First-principles data

| compound | space group | theory | result | measured |
|---|---|---|---|---|
| Fe2Te3Ti | P21/m | r2SCAN+rVV10 | E above hull 53 meV/atom; cohesive energy 4.11 eV atom⁻¹; DOS(E_F) 0.22 per eV per atom; γ_bare 3.12 mJ/(mol K²); density 6.16 g/cm3; SOC-corrected formation energy -0.389 eV atom⁻¹ | - |
| C3Ti2W2 | C2/m | DFT-r2SCAN | E above hull 57 meV/atom; cohesive energy 7.46 eV atom⁻¹; DOS(E_F) 0.32 per eV per atom; γ_bare 5.32 mJ/(mol K²); density 10.54 g/cm3; SOC-corrected formation energy -0.567 eV atom⁻¹ | - |
| AsGaNi5 | P4/mmm | DFT-r2SCAN | E above hull 0.0 meV/atom; cohesive energy 4.42 eV atom⁻¹; DOS(E_F) 0.15 per eV per atom; γ_bare 2.45 mJ/(mol K²); density 8.73 g/cm3 | - |
| FeRhSe4 | P21/c | DFT-r2SCAN | E above hull 66 meV/atom; cohesive energy 3.74 eV atom⁻¹; DOS(E_F) 0.25 per eV per atom; γ_bare 3.54 mJ/(mol K²); density 7.14 g/cm3 | - |
| GaTi2Zn2 | Cmmm | DFT-r2SCAN | E above hull 135 meV/atom; cohesive energy 3.28 eV atom⁻¹; DOS(E_F) 0.66 per eV per atom; γ_bare 7.80 mJ/(mol K²); density 6.34 g/cm3 | - |
| Hf4MnPd3 | P4/mmm | DFT-r2SCAN | E above hull 73 meV/atom; cohesive energy 5.61 eV atom⁻¹; DOS(E_F) 0.75 per eV per atom; γ_bare 14.24 mJ/(mol K²); density 12.98 g/cm3; SOC-corrected formation energy -0.492 eV atom⁻¹ | - |
| Mn4S8Zn | F-43m | DFT-r2SCAN | E above hull 32 meV/atom; cohesive energy 3.76 eV atom⁻¹; DOS(E_F) 0.33 per eV per atom; γ_bare 10.0 mJ/(mol K²); density 3.71 g/cm3 | - |
| Sr2Pt3ZnSn4 | P-4m2 | DFT-r2SCAN | E above hull 23 meV/atom; cohesive energy 4.27 eV atom⁻¹; DOS(E_F) 0.39 per eV per atom; γ_bare 9.3 mJ/(mol K²); density 9.28 g/cm3; SOC-corrected formation energy -0.734 eV atom⁻¹ | - |
| FIn2NSr6 | Fm-3m | r2SCAN+rVV10 | E above hull 0.0 meV/atom; cohesive energy 3.41 eV atom⁻¹; DOS(E_F) 0.34 per eV per atom; γ_bare 8.0 mJ/(mol K²); density 4.50 g/cm3 | - |
| Hf2Sb2Ti3 | C2/m | DFT-r2SCAN | E above hull 68 meV/atom; cohesive energy 5.00 eV atom⁻¹; DOS(E_F) 0.50 per eV per atom; γ_bare 8.19 mJ/(mol K²); density 8.70 g/cm3; SOC-corrected formation energy -0.449 eV atom⁻¹ | - |
| Ag3Ga2Sc2 | Cmmm | DFT-r2SCAN | E above hull 60 meV/atom; cohesive energy 3.54 eV atom⁻¹; DOS(E_F) 0.52 per eV per atom; γ_bare 8.61 mJ/(mol K²); density 7.21 g/cm3 | - |
| P2Sn | Cmmm | DFT-r2SCAN | E above hull 80 meV/atom; cohesive energy 3.30 eV atom⁻¹; DOS(E_F) 0.35 per eV per atom; γ_bare 2.46 mJ/(mol K²); density 4.24 g/cm3; SOC-corrected formation energy 0.046 eV atom⁻¹ | - |
| Bi4Rh | P4/nbm | r2SCAN+rVV10 | E above hull 57 meV/atom; cohesive energy 3.28 eV atom⁻¹; DOS(E_F) 0.55 per eV per atom; γ_bare 6.50 mJ/(mol K²); density 11.58 g/cm3; SOC-corrected formation energy -0.040 eV atom⁻¹ | Bi4Rh (α, Ia-3d): density = 11 g/cm³ (X-ray) |
| Al4IrLaSi2 | P4/mmm | DFT-r2SCAN | E above hull 0.0 meV/atom; cohesive energy 5.06 eV atom⁻¹; DOS(E_F) 0.28 per eV per atom; γ_bare 5.28 mJ/(mol K²); density 5.62 g/cm3; SOC-corrected formation energy -0.714 eV atom⁻¹ | - |
| In2MgRh2 | Imma | DFT-r2SCAN | E above hull 11 meV/atom; cohesive energy 4.00 eV atom⁻¹; DOS(E_F) 0.28 per eV per atom; γ_bare 3.35 mJ/(mol K²); density 8.13 g/cm3 | - |
| AlCo3Zr2 | P63/mmc | DFT-r2SCAN | E above hull 117 meV/atom; cohesive energy 5.19 eV atom⁻¹; DOS(E_F) 0.75 per eV per atom; γ_bare 10.68 mJ/(mol K²); density 7.37 g/cm3 | - |